DFT results

L12 Zr3Al; r2SCAN; plasma energy in r2SCAN: 3.75 eV; resistivity at 300 K of a square wire 8 nm wide in r2SCAN: 54.6 μΩ cm; phonon-limited resistivity at 77 K by Ziman's formula in r2SCAN: 5.72 μΩ cm; rise of the phonon-limited resistivity with temperature at 300 K in r2SCAN: 0.36 % per K; Drude lifetime of the electrons at 300 K in r2SCAN: 9.5 fs; ratio of the highest to the lowest resistivity by direction in r2SCAN: 1
cesium scandium tantalum oxide (Cs2ScTa3O10) (space group Cm, No. 8); r2SCAN; shear modulus: 36 GPa; Young's modulus: 93 GPa
Pa2Co3Si (space group P63/mmc); r2SCAN; volume: 14.6 Å³ per atom
titanium nickel silicide (TiNiSi4) (space group Amm2, No. 38); WC; density of states within about 0.2 eV of the Fermi level: 0.542 states/eV per atom